{"formula": "Ti10PdSb5", "sg": "I422", "xc": "r2SCAN", "remark": "metallic, and in good metals electrons carry most of the heat", "K/μ": 1.95, "longitudinal wave speed cL [km/s]": 5.68, "shear sound velocity [km/s]": 3.13, "average speed of sound [km/s]": 3.49, "Debye temperature [K]": 396, "minimum lattice thermal conductivity [W/mK]": 0.96}
{"formula": "NaWF5", "sg": "C2/c", "xc": "r²SCAN+U", "formation energy [eV per atom]": -2.83}
{"formula": "Sr2Ag3AuZn4", "sg": "P-4m2", "xc": "r2SCAN", "mean atoms-in-molecules (AIM) charge on Sr [e]": 1.43, "mean atoms-in-molecules (AIM) charge on Ag [e]": -0.67, "mean atoms-in-molecules (AIM) charge on Au [e]": -0.98, "mean atoms-in-molecules (AIM) charge on Zn [e]": 0.03}
{"formula": "orthorhombic strontium stannate", "sg": "Pnma", "xc": "r2SCAN", "static εr": 15.9, "observed": "static permittivity 18 (perovskite, ceramic, 293 K, at 1 MHz)"}